Calculated properties

With r2SCAN, we obtain for Fr₂HoAgF₆ (Fm-3m) a formation enthalpy of -3.21 eV atom⁻¹.
Calculations on CaPbSeO₆ (P312) with HSE06 yield a computed band gap Eg of 3.32 eV.
With HSE06, we obtain for C54 TiSi2 (Fddd) (+1.2% uniaxial strain along [100]) a DOS near EF (about ±0.2 eV) of 0.276 states/eV per atom, a strain energy of 1.842 meV/atom and a σ (uniaxial, tension positive) of 3.609 GPa.
Calculations on CB electrons in Ba₄Bi₂O (I4mm) with r2SCAN + spin-orbit coupling (remark: The undoped crystal's own electrons and holes change the coefficient by 10 μV/K or more up to 10¹⁸ per cm³ at 600 K and up to 10¹⁹ at 900 K, and the second set's often at heavier doping and lower temperature too. Those values hang on the gap, and on giving electrons and holes the same relaxation time. r2SCAN usually makes a gap too narrow. HSE06 gives these bands a gap of 0.49 eV) yield a maximum S²σ/τ at 300 K of 4.6 ×10¹⁰ W/(m K² s) and a maximum S²σ/τ at 900 K of 27 ×10¹⁰ W/(m K² s).
Calculations on Cd₂HgZnSe₄ (Cm) (-0.8% biaxial strain parallel to (001)) with HSE06 yield a longest Hg–neighbour distance in the first coordination sphere of 2.658 Å and an ε⊥ (normal to the (001) plane) of 0.919 %.
With r2SCAN, we obtain for the W₃CoB₃(001) surface (Cmcm) (half a plane of Co termination above WB) a change in distance of the outermost Co atoms from the slab midplane on relaxation of -0.19 Å.
Calculations on Sr₆Au₂P (Pnnm) with r2SCAN yield an intraband plasma frequency of 1.96 eV, an RMS Fermi velocity of 3.21 ×10⁵ m/s, a product of electrical resistivity ρ and carrier mean free path λ of 44.0 ×10⁻¹⁶ Ω m², a lowest Drude plasma frequency of 1.74 eV, a maximum plasma energy ħω_p of 2.27 eV and a ρλ product along the best axis of 34.1 ×10⁻¹⁶ Ω m².
Calculations on K₃Na(SO₃)₂ (P-3m1) with r2SCAN + spin-orbit coupling yield a valence-band spin-splitting energy of 0.00 meV, a valence-band spin-splitting constant of 0.00 eV Å, a spin splitting of the conduction band of 0.00 meV and a linear spin-splitting coefficient of the conduction band of 0.00 eV Å.
With r2SCAN + spin-orbit coupling, we obtain for electrons in AgNbTeO6 (P-31c) (remark: The undoped crystal's own electrons and holes change the coefficient by 10 μV/K or more up to 10¹⁹ per cm³ at 900 K, and the second set's often at heavier doping and lower temperature too. Those values hang on the gap, and on giving electrons and holes the same relaxation time. r2SCAN usually makes a gap too narrow. HSE06 gives these bands a gap of 1.99 eV) a maximum S²σ/τ at 300 K of 8.2 ×10¹⁰ W/(m K² s), a maximum S²σ/τ at 600 K of 19 ×10¹⁰ W/(m K² s) and a maximum S²σ/τ at 900 K of 27 ×10¹⁰ W/(m K² s).
Calculations on Pr3CCl5 (C2/c) with r2SCAN+rVV10 yield an average Bader charge of Pr of 1.93 e, an average Bader charge of C of -1.89 e and an average Bader charge of Cl of -0.78 e.
With r2SCAN, we obtain for substitutional C on Ge or Si sites at the Si₀.₇₅Ge₀.₂₅/Si(110) interface (1.19·10¹⁴ at./cm²) (remark: the alloy is an ordered stand-in) an impurity energy at the interface relative to the Si interior of -0.07 eV, an E(solute at interface) − E(solute in bulk Si₀.₇₅Ge₀.₂₅) of -0.05 eV, a site energy inside Si₀.₇₅Ge₀.₂₅ with respect to that inside Si of -0.01 eV and a change in the band discontinuities (Si₀.₇₅Ge₀.₂₅ minus silicon) of -0.01 eV.
Calculations on Y₂Pd₃Pt₃ (Pmmm) with r2SCAN yield a Vzz at the Y nucleus of -1.41 ×10²¹ V/m² and a ηQ(Y) of 0.89.